TaZnAl2 (I4/mmm) was studied in HSE06, where its volume of the conventional unit cell (Z = 2) equals 126.0 Å³ and its volume per atom equals 15.75 Å³.

Within r2SCAN-L, Cs4HClBr2 (P2/m) is found to have a volume of the conventional unit cell (8 atoms) of 342.0 Å³.

HgTe (F-43m) was studied in HSE06, where its volume of the conventional unit cell (Z = 4) equals 283.5 Å³.

Sn$_{3}$Se$_{5}$ (C2/m) was studied in r2SCAN+rVV10, where its volume of the conventional unit cell (32 atoms) equals 857.9 Å³.

BiSr$_{2}$ScO$_{6}$ (Imm2) was studied in SevenNet-0 (machine-learned potential), where its volume of the conventional unit cell (20 atoms) equals 292.5 Å³ and its volume per atom equals 14.62 Å³.

Within PBEsol, GaAl$_{4}$P$_{4}$Bi (R3m) is found to have a volume of the conventional unit cell (hexagonal axes) of 666.7 Å³, a number of formula units Z of 3 and a volume per atom of 22.22 Å³.

Within GAM, Pb$_{4}$Cr (Im$\bar{3}$m) (remark: not the ground state) is found to have a volume of the conventional unit cell (Z = 2) of 347.1 Å³.

SnTa$_{5}$Si$_{2}$ (I4/mcm) was studied in r2SCAN, where its volume of the conventional unit cell (Z = 4) equals 539.8 Å³.

Au$_{2}$BaGeSe$_{4}$ (I222) was studied in PET-MAD-S 1.6 (machine-learned potential), where its volume of the conventional unit cell (Z = 2) equals 447.4 Å³.

Ga$_{3}$InTe$_{2}$Se$_{2}$ (Cm) was studied in rev-vdW-DF2, where its volume of the conventional unit cell (16 atoms) equals 466.6 Å³ and its volume per atom equals 29.16 Å³.

IrGaGe2 (Cmcm) was studied in SevenNet-0 (machine-learned potential), where its volume of the conventional unit cell (Z = 4) equals 274.0 Å³ and its volume per atom equals 17.12 Å³.

Ni$_{2}$Pd$_{2}$Pt$_{4}$Fe$_{2}$CoMn (Pm) was studied in r2SCAN, where its volume of the conventional unit cell (12 atoms) equals 164.7 Å³.

B4P2AsSb (Pmm2) was studied in PBEsol, where its volume of the conventional unit cell equals 107.9 Å³ and its number of atoms in the cell equals 8.

LiFeO3 (R-3) was studied in MACE-MPA-0+D3(BJ) (machine-learned potential), where its volume of the conventional unit cell (hexagonal axes, 30 atoms) equals 292.7 Å³.

Ag2Al (P-62m) was studied in HISS, where its volume of the conventional unit cell (Z = 3) equals 150.1 Å³.

Within HSE06, Ni2AgSn (P63/mmc) is found to have a volume of the conventional unit cell of 121.8 Å³ and a number of formula units Z of 2.